Computed values

According to r²SCAN, orthorhombic SrCa3Ir2Ag2N2 (space group #51) has a unit cell volume of 400.4 Å³ and a number of formula units Z of 2.
At the r²SCAN level, Ca2LaTaO6 (space group P21/c) shows a unit cell volume (Z = 2) of 280.0 Å³ and a volume per atom of 14.00 Å³.
At the PBE level, tetragonal Ta2OsB2 (space group #128) shows a unit cell volume of 240.2 Å³ and a number of formula units Z of 4.
According to r2SCAN+rVV10, monoclinic La(OH)3·5H2O (space group #8) has a unit cell volume of 407.9 Å³ and a number of atoms in the cell of 44.
At the r2SCAN+rVV10 level, tetragonal CsRb3CaCr3Br6Cl6 (space group #99) shows a unit cell volume of 561.6 Å³ and a number of atoms in the cell of 20.
According to r²SCAN, hexagonal HfCo2 (space group #194) has a unit cell volume (12 atoms) of 163.6 Å³ and a volume per atom of 13.63 Å³.
At the MS-B86bl level, tetragonal Ca2YZn3 (space group #123) shows a unit cell volume of 147.3 Å³ and a number of formula units Z of 1.
According to r²SCAN, cubic LiZrPdTl (space group #216) has a unit cell volume (Z = 4) of 280.3 Å³.
According to r2SCAN+rVV10, rhombohedral FeNiSi4 (space group #166) has a unit cell volume (hexagonal axes) of 228.2 Å³, a number of formula units Z of 3 and a volume per atom of 12.68 Å³.
At the PBEsol level, monoclinic Tl2RhCl2Br4 (space group #12) shows a unit cell volume (18 atoms) of 472.6 Å³.
According to rVV10, 1T-PtS2 (space group P-3m1) has a unit cell volume of 57.18 Å³ and a number of atoms in the cell of 3.
At the r2SCAN+SOC level, orthorhombic YbAuIn2 (space group #63) shows a unit cell volume of 366.9 Å³ and a number of atoms in the cell of 16.
At the r²SCAN level, Gd4SiTe3 (space group I4/mmm) shows a unit cell volume of 467.7 Å³ and a number of formula units Z of 2.
According to optB86b-vdW, rhombohedral GeSb2Te4 (space group #160) has a unit cell volume (hexagonal axes) of 663.4 Å³, a number of formula units Z of 3 and a volume per atom of 31.59 Å³.
According to r²SCAN, Ta6Mn5Fe (space group Immm) has a unit cell volume (Z = 2) of 339.1 Å³.
According to PBEsol, trigonal In3AlN3P (space group #156) has a unit cell volume of 129.9 Å³ and a number of atoms in the cell of 8.